Simulation summary

Task: estimate the r2SCAN shifted to the HSE06 gap result for Rb₂AsF₅ in Cmcm.
Answer: direct absorption edge (α = 1 μm⁻¹) 6.74 eV, calculated E_onset − Eg 0.11 eV, direct absorption edge (α = 10 μm⁻¹) 6.82 eV, α_dir(589 nm) 0.00 per μm and ideal solar cell efficiency η (thickness L = 0.5 μm, direct absorption) 0.0 %

Task: estimate the r2SCAN+U shifted to the HSE06 gap result for CoFe₃(PO₄)₄ in Pm.
Answer: direct absorption edge (α = 1 μm⁻¹) 2.94 eV, calculated E_onset − Eg 0.17 eV, direct absorption edge (α = 10 μm⁻¹) 3.26 eV, α_dir(589 nm) 0.00 per μm and ideal solar cell efficiency η (thickness L = 0.5 μm, direct absorption) 5.3 %

Task: estimate the r2SCAN shifted to the HSE06 gap + spin-orbit coupling result for Rb₃TlI₄ in I4/mmm.
Answer: direct absorption edge (α = 1 μm⁻¹) 3.19 eV, calculated E_onset − Eg 0.00 eV, direct absorption edge (α = 10 μm⁻¹) 3.77 eV, α_dir(589 nm) 0.00 per μm and ideal solar cell efficiency η (thickness L = 0.5 μm, direct absorption) 2.9 %

Task: estimate the r2SCAN shifted to the HSE06 gap result for Li₂EuSiO₄ in I4̄2m.
Answer: direct absorption edge (α = 1 μm⁻¹) 3.57 eV, calculated E_onset − Eg 0.48 eV, direct absorption edge (α = 10 μm⁻¹) 3.82 eV, α_dir(589 nm) 0.00 per μm and ideal solar cell efficiency η (thickness L = 0.5 μm, direct absorption) 1.2 %

Task: estimate the r2SCAN+rVV10 shifted to the HSE06 gap result for frolovite (Ca[B(OH)₄]₂).
Answer: direct absorption edge (α = 1 μm⁻¹) 8.11 eV, calculated E_onset − Eg 0.37 eV, direct absorption edge (α = 10 μm⁻¹) 9.04 eV, α_dir(589 nm) 0.00 per μm and ideal solar cell efficiency η (thickness L = 0.5 μm, direct absorption) 0.0 %

Task: estimate the r2SCAN shifted to the HSE06 gap result for KCuCl₂F in I4/mcm.
Answer: direct absorption edge (α = 1 μm⁻¹) 3.46 eV, calculated E_onset − Eg 0.22 eV, direct absorption edge (α = 10 μm⁻¹) 3.63 eV, α_dir(589 nm) 0.00 per μm and ideal solar cell efficiency η (thickness L = 0.5 μm, direct absorption) 1.5 %

Q: What does r2SCAN+U shifted to the HSE06 gap give for RbMn(CO₃)₂ in P1̄?
A: The direct absorption edge (α = 1 μm⁻¹) is 3.09 eV, the calculated E_onset − Eg is 0.11 eV, the direct absorption edge (α = 10 μm⁻¹) is 3.55 eV, the α_dir(589 nm) is 0.00 per μm and the ideal solar cell efficiency η (thickness L = 0.5 μm, direct absorption) is 2.6 %.

Task: estimate the r2SCAN shifted to the HSE06 gap result for Rb₂CaP₄O₁₂ in I4̄.
Answer: direct absorption edge (α = 1 μm⁻¹) 8.37 eV, calculated E_onset − Eg 0.75 eV, direct absorption edge (α = 10 μm⁻¹) 9.20 eV, α_dir(589 nm) 0.00 per μm and ideal solar cell efficiency η (thickness L = 0.5 μm, direct absorption) 0.0 %

Q: What does r2SCAN shifted to the HSE06 gap give for SrSiN₂ in Cmce?
A: The direct absorption edge (α = 1 μm⁻¹) is 4.54 eV, the calculated E_onset − Eg is 0.73 eV, the direct absorption edge (α = 10 μm⁻¹) is 5.24 eV, the α_dir(589 nm) is 0.00 per μm and the ideal solar cell efficiency η (thickness L = 0.5 μm, direct absorption) is 0.0 %.

Q: What does r2SCAN shifted to the HSE06 gap give for Li2AgAlF6 in R3?
A: The direct absorption edge (α = 1 μm⁻¹) is 6.24 eV, the calculated E_onset − Eg is 0.86 eV, the direct absorption edge (α = 10 μm⁻¹) is 8.72 eV, the α_dir(589 nm) is 0.00 per μm and the ideal solar cell efficiency η (thickness L = 0.5 μm, direct absorption) is 0.0 %.

Q: What does r2SCAN shifted to the HSE06 gap give for SrGa2GeO6 in C2/c?
A: The direct absorption edge (α = 1 μm⁻¹) is 4.51 eV, the calculated E_onset − Eg is 0.21 eV, the direct absorption edge (α = 10 μm⁻¹) is 5.56 eV, the α_dir(589 nm) is 0.00 per μm and the ideal solar cell efficiency η (thickness L = 0.5 μm, direct absorption) is 0.0 %.

Q: What does r2SCAN shifted to the HSE06 gap give for Ba2ThF8 in I4/mmm?
A: The direct absorption edge (α = 1 μm⁻¹) is 9.21 eV, the calculated E_onset − Eg is 0.38 eV, the direct absorption edge (α = 10 μm⁻¹) is 9.36 eV, the α_dir(589 nm) is 0.00 per μm and the ideal solar cell efficiency η (thickness L = 0.5 μm, direct absorption) is 0.0 %.

Task: estimate the r2SCAN+rVV10 shifted to the HSE06 gap result for NpIClF in R3m.
Answer: direct absorption edge (α = 1 μm⁻¹) 3.51 eV, calculated E_onset − Eg 0.00 eV, direct absorption edge (α = 10 μm⁻¹) 3.54 eV, α_dir(589 nm) 0.00 per μm and ideal solar cell efficiency η (thickness L = 0.5 μm, direct absorption) 1.2 %

Q: What does r2SCAN shifted to the HSE06 gap give for NdBN₂ in R3̄c (remark: 4f levels left out)?
A: The direct absorption edge (α = 1 μm⁻¹) is 3.41 eV, the calculated E_onset − Eg is 0.21 eV, the direct absorption edge (α = 10 μm⁻¹) is 4.20 eV, the α_dir(589 nm) is 0.00 per μm and the ideal solar cell efficiency η (thickness L = 0.5 μm, direct absorption) is 1.7 %.

Q: What does r2SCAN+U shifted to the HSE06 gap give for Fr₂NiF₄ in I4/mmm?
A: The direct absorption edge (α = 1 μm⁻¹) is 6.08 eV, the calculated E_onset − Eg is 0.11 eV, the direct absorption edge (α = 10 μm⁻¹) is 6.14 eV, the α_dir(589 nm) is 0.00 per μm and the ideal solar cell efficiency η (thickness L = 0.5 μm, direct absorption) is 0.0 %.

Q: What does r2SCAN shifted to the HSE06 gap give for PuClF2 in Cmcm?
A: The direct absorption edge (α = 1 μm⁻¹) is 3.46 eV, the calculated E_onset − Eg is 0.08 eV, the direct absorption edge (α = 10 μm⁻¹) is 3.48 eV, the α_dir(589 nm) is 0.00 per μm and the ideal solar cell efficiency η (thickness L = 0.5 μm, direct absorption) is 1.3 %.

Task: estimate the r2SCAN+rVV10 shifted to the HSE06 gap result for Rb₂CdP₂S₆ in P2₁/c.
Answer: direct absorption edge (α = 1 μm⁻¹) 4.22 eV, calculated E_onset − Eg 0.33 eV, direct absorption edge (α = 10 μm⁻¹) 4.48 eV, α_dir(589 nm) 0.00 per μm and ideal solar cell efficiency η (thickness L = 0.5 μm, direct absorption) 0.0 %

Q: What does r2SCAN shifted to the HSE06 gap + spin-orbit coupling give for BiZnF₅ in C2/c?
A: The direct absorption edge (α = 1 μm⁻¹) is 5.41 eV, the calculated E_onset − Eg is 0.36 eV, the direct absorption edge (α = 10 μm⁻¹) is 5.55 eV, the α_dir(589 nm) is 0.00 per μm and the ideal solar cell efficiency η (thickness L = 0.5 μm, direct absorption) is 0.0 %.

Task: estimate the r2SCAN shifted to the HSE06 gap result for BiGaO3 in R3c.
Answer: direct absorption edge (α = 1 μm⁻¹) 4.47 eV, calculated E_onset − Eg 0.16 eV, direct absorption edge (α = 10 μm⁻¹) 4.61 eV, α_dir(589 nm) 0.00 per μm and ideal solar cell efficiency η (thickness L = 0.5 μm, direct absorption) 0.0 %

Task: estimate the r2SCAN+rVV10 shifted to the HSE06 gap result for TlYCdCl₆ in P3̄1c.
Answer: direct absorption edge (α = 1 μm⁻¹) 5.03 eV, calculated E_onset − Eg 0.37 eV, direct absorption edge (α = 10 μm⁻¹) 5.64 eV, α_dir(589 nm) 0.00 per μm and ideal solar cell efficiency η (thickness L = 0.5 μm, direct absorption) 0.0 %

Task: estimate the r2SCAN+rVV10 shifted to the HSE06 gap result for C₈H₁₂N₂O₆ in P2₁.
Answer: direct absorption edge (α = 1 μm⁻¹) 5.97 eV, calculated E_onset − Eg 0.08 eV, direct absorption edge (α = 10 μm⁻¹) 6.30 eV, α_dir(589 nm) 0.00 per μm and ideal solar cell efficiency η (thickness L = 0.5 μm, direct absorption) 0.0 %

Task: estimate the r2SCAN+rVV10 shifted to the HSE06 gap result for Se₂Cl₂ in P2₁/c.
Answer: direct absorption edge (α = 1 μm⁻¹) 3.12 eV, calculated E_onset − Eg 0.07 eV, direct absorption edge (α = 10 μm⁻¹) 3.36 eV, α_dir(589 nm) 0.00 per μm and ideal solar cell efficiency η (thickness L = 0.5 μm, direct absorption) 3.2 %

Task: estimate the r2SCAN shifted to the HSE06 gap result for K(HF)(H₂PO₄) in P2₁/c.
Answer: direct absorption edge (α = 1 μm⁻¹) 8.52 eV, calculated E_onset − Eg 0.81 eV, direct absorption edge (α = 10 μm⁻¹) 9.53 eV, α_dir(589 nm) 0.00 per μm and ideal solar cell efficiency η (thickness L = 0.5 μm, direct absorption) 0.0 %

Q: What does r2SCAN+rVV10 shifted to the HSE06 gap give for TaO2Br in Cmcm?
A: The direct absorption edge (α = 1 μm⁻¹) is 3.21 eV, the calculated E_onset − Eg is 0.41 eV, the direct absorption edge (α = 10 μm⁻¹) is 3.38 eV, the α_dir(589 nm) is 0.00 per μm and the ideal solar cell efficiency η (thickness L = 0.5 μm, direct absorption) is 3.0 %.

Task: estimate the r2SCAN+rVV10 shifted to the HSE06 gap result for C₈H₈O₃ in Cc.
Answer: direct absorption edge (α = 1 μm⁻¹) 4.28 eV, calculated E_onset − Eg 0.07 eV, direct absorption edge (α = 10 μm⁻¹) 4.31 eV, α_dir(589 nm) 0.00 per μm and ideal solar cell efficiency η (thickness L = 0.5 μm, direct absorption) 0.0 %

Task: estimate the r2SCAN+rVV10 shifted to the HSE06 gap result for Cs₂PdBr₂F₂ in Pmm2.
Answer: direct absorption edge (α = 1 μm⁻¹) 3.33 eV, calculated E_onset − Eg 0.36 eV, direct absorption edge (α = 10 μm⁻¹) 4.36 eV, α_dir(589 nm) 0.00 per μm and ideal solar cell efficiency η (thickness L = 0.5 μm, direct absorption) 1.8 %

Task: estimate the r2SCAN shifted to the HSE06 gap result for LiVOF4 in P21/c.
Answer: direct absorption edge (α = 1 μm⁻¹) 5.39 eV, calculated E_onset − Eg 0.07 eV, direct absorption edge (α = 10 μm⁻¹) 5.72 eV, α_dir(589 nm) 0.00 per μm and ideal solar cell efficiency η (thickness L = 0.5 μm, direct absorption) 0.0 %

Q: What does r2SCAN shifted to the HSE06 gap give for BiCd2PaO6 in R3?
A: The direct absorption edge (α = 1 μm⁻¹) is 4.09 eV, the calculated E_onset − Eg is 0.44 eV, the direct absorption edge (α = 10 μm⁻¹) is 4.41 eV, the α_dir(589 nm) is 0.00 per μm and the ideal solar cell efficiency η (thickness L = 0.5 μm, direct absorption) is 0.0 %.

Q: What does r2SCAN+rVV10 shifted to the HSE06 gap give for C12H12BrPS in P-1?
A: The direct absorption edge (α = 1 μm⁻¹) is 3.45 eV, the calculated E_onset − Eg is 0.03 eV, the direct absorption edge (α = 10 μm⁻¹) is 3.79 eV, the α_dir(589 nm) is 0.00 per μm and the ideal solar cell efficiency η (thickness L = 0.5 μm, direct absorption) is 1.5 %.

Q: What does r2SCAN+rVV10 shifted to the HSE06 gap give for Fr5PuO6 in C2/m?
A: The direct absorption edge (α = 1 μm⁻¹) is 3.47 eV, the calculated E_onset − Eg is 0.12 eV, the direct absorption edge (α = 10 μm⁻¹) is 3.62 eV, the α_dir(589 nm) is 0.00 per μm and the ideal solar cell efficiency η (thickness L = 0.5 μm, direct absorption) is 1.4 %.

Task: estimate the r2SCAN+rVV10 shifted to the HSE06 gap result for Cs₂PdCl₄ in P4/mmm.
Answer: direct absorption edge (α = 1 μm⁻¹) 4.51 eV, calculated E_onset − Eg 1.16 eV, direct absorption edge (α = 10 μm⁻¹) 4.82 eV, α_dir(589 nm) 0.00 per μm and ideal solar cell efficiency η (thickness L = 0.5 μm, direct absorption) 0.1 %

Task: estimate the r2SCAN shifted to the HSE06 gap result for Li₂Cu₂O(SO₄)₂ in P4₂.
Answer: direct absorption edge (α = 1 μm⁻¹) 3.91 eV, calculated E_onset − Eg 0.31 eV, direct absorption edge (α = 10 μm⁻¹) 4.14 eV, α_dir(589 nm) 0.00 per μm and ideal solar cell efficiency η (thickness L = 0.5 μm, direct absorption) 0.2 %